Calculated properties

Q: What does r²SCAN+rVV10 give for C4H8CdO6 [P21/c]?
A: The EFG V_zz (Cd) is -3.51 ×10²¹ V/m² and the (V_xx − V_yy)/V_zz at the Cd site is 0.92.

Q: What does r²SCAN+U+rVV10 give for CoC4O4·6H2O [P21/c]?
A: The EFG V_zz (Co) is 10.4 ×10²¹ V/m², the (V_xx − V_yy)/V_zz at the Co site is 0.33, the magnitude of C_Q(Co) is 106 MHz and the highest ν_NQR(Co) is 22.4 MHz.